HSE06 hybrid DFT run on ZnHf3V8O24 (space group P-1) (remark: the magnetic order is undecided) finished: net moment = 6.00 μB/formula unit
LDA+U run on Ba2ZrMnO6 (space group Fm-3m) (remark: not the ground state) finished: total spin moment per formula unit = 3.0 μB
vdW-DF-C09 run on CoAg3Cu2 (space group C2/m) (remark: another spin order may be lower) finished: magnetic moment = 1.54 μB/formula unit
r2SCAN meta-GGA run on AcTiO3 (space group R-3c) (remark: the magnetic order is undecided) finished: total spin moment per formula unit = 1.0 μB
r2SCAN meta-GGA run on Hf3ZrO8 (space group P-4m2) finished: net magnetic moment = 0.00 μB per formula unit
r2SCAN meta-GGA run on La2MgMnNi8 (space group I-42d) finished: magnetic moment = 6.5 μB/formula unit
r2SCANh run on inverse spinel zinc orthostannate (space group Imma) finished: total spin moment = 0.00 μB/formula unit
r2SCAN+U run on TlHgPuBr6 (space group P-31c) finished: magnetic moment = 5.00 μB/formula unit
PBEsol+SOC run on Li2MnCl4 (space group I-42m) (remark: another spin order may be lower) finished: net magnetic moment = 5.00 μB/formula unit
r2SCAN meta-GGA run on GdRh2Si2 (space group I4/mmm) (remark: in its own antiferromagnetic order) finished: net magnetic moment = 0.00 μB/formula unit
DFT (PBE) run on Cs3NiO2 (space group P42/mnm) finished: total spin moment per formula unit = 1.00 μB
r2SCAN+rVV10 run on NaZr2(PO4)3 (space group R-3c) finished: magnetic moment = 0.00 μB/formula unit
DFT (PBE) run on Ta3Cr3C4 (space group P3m1) (remark: another spin order may be lower) finished: magnetic moment = 2.04 μB per formula unit
r2SCAN meta-GGA run on ZrTi3N4 (space group Cmmm) finished: net magnetic moment = 0.00 μB/formula unit
DFT (PBEsol) run on Mo7Co (space group Im-3m) (remark: another spin order may be lower) finished: magnetic moment per formula unit = 1.74 μB
r2SCAN meta-GGA run on Na7SrMgPd (space group P4mm) finished: total magnetic moment = 0.00 μB/formula unit